According to HSE06, F on S's site in Ag2CdSnSe3S (Cm) has an ε(+1/0) − E_v of 0.81 eV and an E_c − ε(+1/0) of 0.01 eV. At the r2SCAN level, a Fe_Ga center in a-Ga40O60 (at.%) (site average) (remark: the same calculation in HSE06 failed its lab check; a learned potential made the glass) shows an ε(+1/0) − E_v of 0.66 eV and an ε(0/−1) − E_v of 2.76 eV. At the DD-RSH-CAM level, a Zr_Sm center in SmRbO2 (R-3m) (remark: further charges may be stable; 4f levels left out) shows an ε(+1/0) − E_v of 6.26 eV and an E_c − ε(+1/0) of 0.26 eV. According to HSE06, a Sb_Te center in PtTeSe4 (C2/m) has an ε(+1/0) − E_v of 0.23 eV, an E_c − ε(+1/0) of 0.19 eV, an ε(0/−1) − E_v of 0.37 eV and an E_c − ε(0/−1) of 0.06 eV. At the r²SCAN with HSE06 band edges level, Bi vacancy in Ba2Bi2O5 (P21/c) shows an ε(+3/+2) − E_v of 0.26 eV, an E_c − ε(+3/+2) of 2.68 eV, an ε(+2/+1) − E_v of 0.54 eV, an E_c − ε(+2/+1) of 2.40 eV, an ε(+1/0) − E_v of 0.62 eV and an E_c − ε(+1/0) of 2.31 eV. At the HSE06 level, an O_N center in HfBaN2 (P4/nmm) (multiplicity 2, Wyckoff letter c, fractional position 0.25, 0.25, 0.68) shows an ε(+1/0) − E_v of 2.29 eV and an E_c − ε(+1/0) of 0.00 eV. At the HSE06 level, Al on Mg's site in Li2Mg2(SO4)3 (Pbcn) shows an ε(+1/−1) − E_v of 5.14 eV and an E_c − ε(+1/−1) of 2.63 eV. At the HSE06 level, a Cl_O center in Cu2O3 (Fdd2) (Wyckoff position 8a (0, 0, 0.08)) (remark: further charges may be stable) shows an ε(+1/0) − E_v of 0.88 eV and an E_c − ε(+1/0) of 0.67 eV. At the r²SCAN with HSE06 band edges level, a Vac_C center in CaC2 (I4/mmm) shows an ε(+1/0) − E_v of 1.67 eV and an E_c − ε(+1/0) of 0.94 eV. At the r2SCAN level, As on Ga's site next to C on As's site in zinc-blende GaAs (F-43m) shows an ε(+1/0) − E_v of 0.45 eV and an ε(0/−1) − E_v of 0.80 eV. According to DD-RSH-CAM, a Zr_In center in wurtzite InSb (P6_3mc) has an ε(+1/0) − E_v of 0.45 eV and an E_c − ε(+1/0) of 0.00 eV. According to HSE06, Sn on Ga's site next to a vacancy of In in InGaZnO4 (P2/m) (an ordered alloy) (remark: Sn_Ga–v_In(+2) can rearrange into a lower defect; the host may rearrange around Sn_Ga–v_In(+2); a lower state of Sn_Ga–v_In(+2) may be missing; the host may rearrange around Sn_Ga–v_In(+1); Sn_Ga–v_In can rearrange into a lower defect) has an ε(+2/+1) − E_v of 0.58 eV and an E_c − ε(+2/+1) of 2.40 eV. According to r²SCAN with HSE06 band edges, a Zr_Mg center in ZrMgN2 (R-3m) has an ε(+2/+1) − E_v of 2.03 eV, an E_c − ε(+2/+1) of 0.01 eV and an E_c − ε(+1/0) of 0.00 eV. According to DD-RSH-CAM, interstitial Li in cubic BaF2 (Fm-3m) (remark: further charges may be stable) has an ε(+1/0) − E_v of 10.60 eV and an E_c − ε(+1/0) of 1.86 eV. At the r²SCAN with HSE06 band edges level, a Ni_Ta center in Ta4Ag2O11 (R-3c) (site multiplicity 6, Wyckoff letter b, coordinates 0, 0, 0) shows an ε(−2/−3) − E_v of 1.53 eV and an E_c − ε(−2/−3) of 2.60 eV. According to r²SCAN with HSE06 band edges, Si on Li's site in Li2CdSiS4 (Pmn21) has an ε(+3/+1) − E_v of 1.70 eV, an E_c − ε(+3/+1) of 2.17 eV, an ε(+1/0) − E_v of 2.86 eV, an E_c − ε(+1/0) of 1.01 eV, an ε(0/−1) − E_v of 3.13 eV and an E_c − ε(0/−1) of 0.74 eV. At the HSE06 level, a Vac_Sc center in 2H-ScCuO2 shows an ε(−2/−3) − E_v of 0.83 eV and an E_c − ε(−2/−3) of 2.84 eV. At the HSE06 level, interstitial Be in wurtzite BeSe (P63mc) (remark: further charges may be stable) shows an ε(+2/+1) − E_v of 1.69 eV, an E_c − ε(+2/+1) of 2.43 eV, an ε(+1/0) − E_v of 2.34 eV, an E_c − ε(+1/0) of 1.78 eV, an ε(0/−2) − E_v of 3.48 eV and an E_c − ε(0/−2) of 0.64 eV. At the r²SCAN with HSE06 band edges level, a Sn_Ga center in hexagonal Ga2S3 (Wyckoff position 6a (0.01, 0.33, 0)) (remark: further charges may be stable) shows an ε(+1/−1) − E_v of 1.76 eV and an E_c − ε(+1/−1) of 1.17 eV. At the DD-RSH-CAM level, a Mo_Li center in LiNbO3-type TaLiO3 shows an ε(+5/+4) − E_v of 2.77 eV, an E_c − ε(+5/+4) of 3.91 eV, an ε(+4/+3) − E_v of 3.22 eV, an E_c − ε(+4/+3) of 3.46 eV, an ε(+3/+2) − E_v of 3.62 eV and an E_c − ε(+3/+2) of 3.07 eV. According to HSE06, a Mg_i center in Mg2TeS (P3m1) (remark: further charges may be stable) has an ε(+2/+1) − E_v of 1.75 eV and an E_c − ε(+2/+1) of 0.65 eV. At the r2SCAN level, the In_Si–Vac_Si center in diamond cubic Si (Fd-3m) shows an ε(+1/0) − E_v of 0.18 eV, an ε(0/−1) − E_v of 0.46 eV and an ε(−1/−2) − E_v of 0.89 eV. At the HSE06 level, Te on As's site in Cd2SiAs4 (Pnma) (site 4c at 0.1 0.25 0.96) (remark: further charges may be stable) shows an ε(+1/0) − E_v of 0.76 eV and an E_c − ε(+1/0) of 0.02 eV. According to HSE06, a Li_Cd center in CdErCsTe3 (Cmcm) (remark: 4f levels left out) has an ε(0/−1) − E_v of 0.05 eV and an E_c − ε(0/−1) of 2.15 eV. At the r²SCAN+rVV10 with HSE06 band edges level, a Vac_H center in C9H6CrO3 (P2_1/m) (Wyck. 4f, x/a = 0.47, y/b = 0.14, z/c = 0.86) (remark: further charges may be stable) shows an ε(0/−1) − E_v of 2.68 eV and an E_c − ε(0/−1) of 1.50 eV. According to HSE06, a Cl_O center in Mg3TeO6 (R3) (site multiplicity 9, Wyckoff letter b, coordinates 0.05, 0.37, 0.28) has an ε(+1/0) − E_v of 4.00 eV, an E_c − ε(+1/0) of 1.04 eV, an ε(0/−1) − E_v of 4.15 eV and an E_c − ε(0/−1) of 0.89 eV. At the HSE06 level, Se on As's site in CaGa2As2 (R-3m) shows an ε(+1/0) − E_v of 0.39 eV and an E_c − ε(+1/0) of 0.01 eV. At the DD-RSH-CAM level, Al on Si's site in Li4Ca2MgSi2N6 (C2/m) (remark: further charges may be stable) shows an ε(+1/0) − E_v of 0.33 eV, an E_c − ε(+1/0) of 5.22 eV, an ε(0/−1) − E_v of 1.26 eV and an E_c − ε(0/−1) of 4.29 eV. According to HSE06, a C_O center in Ag2BaO2 (I4_1/amd) (remark: further charges may be stable) has an ε(0/−1) − E_v of 2.29 eV, an E_c − ε(0/−1) of 0.77 eV, an ε(−1/−2) − E_v of 2.78 eV and an E_c − ε(−1/−2) of 0.28 eV. At the HSE06 level, Er on Mg's site in Mg2C (Fm-3m) (remark: 4f levels left out) shows an ε(+1/0) − E_v of 1.38 eV and an E_c − ε(+1/0) of 0.02 eV. At the HSE06 level, a Ba_i center in tetragonal perovskite TiBaO3 (remark: By its imaginary polar vibration the perfect crystal would distort at 0 K, and these numbers are for the undistorted form) shows an ε(+2/+1) − E_v of 3.35 eV, an E_c − ε(+2/+1) of 0.00 eV, an ε(+1/0) − E_v of 3.35 eV and an E_c − ε(+1/0) of 0.00 eV. According to HSE06, a Se_Ge center in In2GeSe (I-42d) (remark: further charges may be stable) has an ε(+2/+1) − E_v of 0.48 eV, an E_c − ε(+2/+1) of 0.01 eV, an ε(+1/0) − E_v of 0.49 eV and an E_c − ε(+1/0) of 0.00 eV.